Simulation summary

crystal & symmetry & case & functional & result \\
\hline
4H(a)-tantalum(IV) selenide & - & -3% biaxial strain parallel to (0001), zero out-of-plane strain & DFT (r2SCAN) & density of states within about 0.4 eV of the Fermi energy 0.612 states/eV per atom \\
tetragonal Co5 Ru4 & I4/mmm & - & PET-OMat-S (machine-learned potential) & formation enthalpy 0.16 eV atom⁻¹ \\
monoclinic Ni1 Pt1 Si2 & P2$_1$/m & at T = 600 K & DFT (r2SCAN) & frequency at 50% cumulative lattice thermal conductivity 56 cm⁻¹; frequency at 90% cumulative lattice thermal conductivity 124 cm⁻¹ \\
trigonal C1 N2 Zr6 & P$\bar{3}$1m & - & DFT (r2SCAN) & formation enthalpy -1.13 eV atom⁻¹ \\